Calculated properties

At the MACE-MPA-0 (machine-learned potential) level, LiAg5Sb2O8 (space group No. 81) shows a unit cell volume (16 atoms) of 249.0 Å³.
At the r2SCAN+rVV10 level, GaPSe4 (space group No. 14) shows a volume of the conventional unit cell (24 atoms) of 634.3 Å³ and a volume per atom of 26.43 Å³.
According to PBEsol, MgCoSn2 (space group No. 63) has a volume of the conventional unit cell (16 atoms) of 301.0 Å³ and a volume per atom of 18.81 Å³.
At the r²SCAN level, Cu2SnS2Te (space group No. 44) shows a volume of the unit cell of 271.8 Å³, a number of atoms in the cell of 12 and a volume per atom of 22.65 Å³.